With PET-OMAD-S (machine-learned potential), we obtain for IrCu (space group #221) a volume of the unit cell of 25.32 Å³ and a number of atoms in the cell of 2.

With PBEsol, we obtain for Na2CoSiO4 (space group #12) a volume of the unit cell of 153.1 Å³ and a number of atoms in the cell of 16.

Calculations on Li2CuVS3Se (space group #8) with AM05 yield a volume of the unit cell of 390.6 Å³ and a number of formula units Z of 2.

With HSE06, we obtain for D023 ZrAl3 (space group I4/mmm) a volume of the unit cell of 275.7 Å³, a number of atoms in the cell of 16 and a volume per atom of 17.23 Å³.

Calculations on Pb2FeNbO6 (space group #225) with PBEsol (remark: not the ground state) yield a volume of the unit cell of 504.0 Å³ and a number of formula units Z of 4.

With r²SCAN+D3(BJ)+SOC, we obtain for PtS2 (space group P63mc) a volume of the unit cell of 115.3 Å³ and a number of formula units Z of 2.

With r2SCAN, we obtain for TiMo2N3 (space group #164) a volume of the unit cell of 118.1 Å³ and a number of atoms in the cell of 12.

With r²SCAN+rVV10, we obtain for CoTe2 (space group #186) a volume of the unit cell (Z = 2) of 137.9 Å³.